With r2SCAN+rVV10, we obtain for O1 Sc4(041) (space group No. 64) a surface energy γ of 1.39 J/m². Calculations on Ga1 Sc5 Sn3 (space group No. 193) with DFT-r2SCAN yield a zz component of the Ga electric-field-gradient tensor in its principal axis system of 1.82 ×10²¹ V/m², a Ga quadrupolar asymmetry parameter ηQ of 0.00, an abs(CQ) for Ga of 7.52 MHz, a highest nuclear quadrupole resonance frequency of gallium of 3.76 MHz, a zz component of the Sn electric-field-gradient tensor in its principal axis system of 10.0 ×10²¹ V/m² and a Sn quadrupolar asymmetry parameter ηQ of 0.76. With r2SCAN+U, we obtain for Co2(TeO3)F2 (space group Pnma) an average Bader volume of Co of 9.4 Å³, an average Bader volume of Te of 17.3 Å³, an average Bader volume of O of 13.3 Å³ and an average Bader volume of F of 12.3 Å³. With DFT-r2SCAN, we obtain for Ga6 Rh1 Sr1 (space group No. 123) a heat of formation of -0.50 eV per atom. With DFT-r2SCAN, we obtain for Ir1 Mg3 Pt2 (space group No. 65) a NN Mg–Ir separation of 2.67 angstrom and a NN Mg–Pt separation of 2.68 angstrom. Calculations on NaGdTeS (space group R3m) with r2SCAN+rVV10 yield a formation energy relative to the convex hull of 36 meV/atom, a cohesive energy of 4.54 eV per atom, a ρ_calc of 5.24 g/cm3 and a DFT+SOC formation energy of -1.789 eV per atom. With DFT-r2SCAN, we obtain for Sc4RuInGa2 (space group R-3m) a volume-normalised absorption cross-section of a small spherical particle in water over 400–700 nm of 12 μm²/μm³ and a volume-normalised absorption cross-section of a small spherical particle in water over 700–1350 nm of 5.2 μm²/μm³. With HSE06 + SOC, we obtain for hole carriers in Ag2 Be1 Se4 Sn1 (space group No. 82) a Seebeck coefficient α for a doping density of 1e+18/cm³ at room temperature of 485 uV/K, a Seebeck coefficient α for a doping density of 1e+19/cm³ at room temperature of 295 uV/K, a Seebeck coefficient α for a doping density of 1e+20/cm³ at room temperature of 145 uV/K and a Seebeck coefficient α for a doping density of 1e+21/cm³ at room temperature of 72 uV/K. With r2SCAN+rVV10, we obtain for Br6 Li1 Na1 Nb1 (space group No. 163) an atomic volume of 27.6 Å³/atom. With r2SCAN+rVV10, we obtain for Au1 Ba1 Sb1 (space group No. 194) a zz component of the Ba electric-field-gradient tensor in its principal axis system of -1.19 ×10²¹ V/m², a Ba quadrupolar asymmetry parameter ηQ of 0.00, an abs(CQ) for Ba of 6.79 MHz, a highest nuclear quadrupole resonance frequency of barium of 3.39 MHz, a zz component of the Sb electric-field-gradient tensor in its principal axis system of -26.1 ×10²¹ V/m² and a Sb quadrupolar asymmetry parameter ηQ of 0.00. With r2SCAN+rVV10, we obtain for the (011) surface of MgCN2 (space group Pnma) a surface energy γ of 0.73 J/m². With DFT-HSE06, we obtain for Cu3N (space group Pm-3m) a heat of formation of 0.20 eV per atom. Experiment gives it a formation enthalpy of 18 kcal/mol (298 K). With DFT-r2SCAN, we obtain for B4 Ce1 Ru4 (space group No. 142) an Im ε_inter at ħω = 0.5 eV of 19, an Im ε_inter at ħω = 0.75 eV of 29, an Im ε_inter at ħω = 1 eV of 42, an Im ε_inter at ħω = 1.25 eV of 51, an Im ε_inter at ħω = 1.5 eV of 42 and an Im ε_inter at ħω = 2 eV of 31. With DFT-r2SCAN, we obtain for Cu1 Si1 Y1(10-10) (space group No. 194) (terminated by 2 Y over CuSi) a workfunction of 2.73 eV. Calculations on Ho2Ni2Al (space group Immm) with DFT-r2SCAN yield a bulk elastic modulus of 101 GPa. Calculations on La2Mg2Ru (space group I4/mmm) with DFT-r2SCAN yield an electronic DOS at the Fermi energy of 0.72 per eV per atom. With DFT-r2SCAN, we obtain for Hf1 Ru2 Si1 (space group No. 123) an average Bader volume of Ru of 16.9 Å³, an average Bader volume of Hf of 11.3 Å³ and an average Bader volume of Si of 13.0 Å³. Calculations on S on F's site in SbO2F (space group Cc) with r2SCAN with HSE06 band edges (remark: further charges may be stable) yield a zero-phonon energy for hole capture at a centre of charge -1 of 2.94 eV, a reorganization energy for hole capture by the q = -1 defect of 0.98 eV, an average phonon energy for hole capture in charge state -1 of 46 meV, a lower limit on the Huang–Rhys factor for hole capture by a center of charge -1 of 21.1, a classical activation energy for non-radiative capture of a hole by the defect with charge -1 of 0.99 eV and an emission maximum assuming radiative hole capture by a center of charge -1 of 1.96 eV. Calculations on As2 Ca2 Pt1 (space group No. 12) with DFT-r2SCAN yield an average partial charge on calcium by Bader partitioning of 1.43 e, an average partial charge on platinum by Bader partitioning of -1.10 e and an average partial charge on arsenic by Bader partitioning of -0.88 e. With DFT-r2SCAN, we obtain for Ag3 Cu1 O6 Rh2 (space group No. 12) an atomic volume of 12.4 Å³/atom. With r2SCAN+rVV10, we obtain for Cl5 Cs1 Eu2 (space group No. 140) a local magnetic moment on Eu of 6.86 μ_B. With DFT-HSE06, we obtain for F6 Rb3 Sb1 (space group No. 146) a calculated band gap Eg of 5.90 eV. With DFT-r2SCAN, we obtain for Ca1 In1 Pt2 (space group No. 194) a spectral width of the hyperbolic regime of 0.00 eV and a mean interband ε″ (800–2500 nm) of 39. With DFT-r2SCAN, we obtain for Hf3Ru2Zn (space group P4/mmm) a bulk elastic modulus of 174 GPa. Calculations on Au8 Ga14 K1 (space group No. 164) with r2SCAN+rVV10 yield a ρ_calc of 9.34 g/cm3, a decomposition energy (negative if stable) of 38 meV/atom, a cohesive energy of 3.41 eV per atom and a DOS(EF) of 0.29 per eV per atom. With r2SCAN + SOC, we obtain for CaAl6(SO4)4(OH)12 (space group R-3m) a r2SCAN Eg w/ SOC of 6.70 eV. Calculations on Cs2 Fe2 Hf1 O11 P2 (space group No. 155) with r2SCAN+U yield a total magnetic moment per atom of 0.00 μB per atom. Calculations on As1 Cu1 Mg1 (space group No. 129) with DFT-r2SCAN yield a Mg root mean square displacement (1D RMSD) at 298 K of 0.110 angstrom, a Cu root mean square displacement (1D RMSD) at 298 K of 0.127 angstrom and an As root mean square displacement (1D RMSD) at 298 K of 0.091 angstrom. Calculations on N28 Ta27 (space group No. 187) (spin-paired calculation) with DFT-r2SCAN yield a calculated band gap Eg of 0.00 eV. Calculations on Cr1 Mg1 O3 (space group No. 2) with r2SCAN+U yield a CBM effective mass of 4.30 m_e. With DFT-r2SCAN, we obtain for BaW2O6(TeO3) (space group Pnma) a formation energy relative to the convex hull of 0.0 meV/atom, a cohesive energy of 5.81 eV per atom, a ρ_calc of 6.65 g/cm3 and a DFT+SOC formation energy of -2.277 eV per atom. With r2SCAN+U, we obtain for Co1 Hg2 Mo1 O6 (space group No. 2) a shear modulus of 12 GPa and a Young's modulus of 31 GPa.